Computed values

PBEsol+DMFT predicts that Heusler GdPd₂In has a γel of 5.548 mJ/(mol K²).
PBEsol+DMFT gives TiNbV₂N₄ (No. 123) (-1% biaxial strain parallel to (110)) a γel of 48.408 mJ/(mol K²).